First-principles data

1. hexagonal Sn2V6TaGe4 in #191: DFT (r2SCAN) formation energy -0.28 eV per atom